According to DFT (r2SCAN), LaGd(PO4)2 (I-4m2) has a magnetisation of 0.52 T.
At the r2SCAN+rVV10 level, Rb3PaPu2Se6 (C2/m) shows a magnetisation of 0.37 T and a spin polarisation at Fermi level of 100 %.
According to r2SCAN+U, K3NaNp2O6 (C2/c) has a magnetisation of 0.35 T.
At the DFT (r2SCAN) level, Y3Fe2CoNi6 (R-3m) shows a magnetisation of 0.51 T.